First-principles data

potassium silver vanadium oxide (KAgV₂O₆) [C2/c], N substituting for O (N_O) by r²SCAN, against HSE06's band edges -> acceptor transition level of the dopant relative to the valence-band maximum 1.77 eV, deepest defect level measured from the nearest band edge 1.70 eV